Computed values

We ran r2SCAN+U on VP3O9 in Cc and found that its Ps is 0.5 μC/cm2 and its upper-bound estimate of the polarization reversal barrier Eb is 2.6 meV atom⁻¹.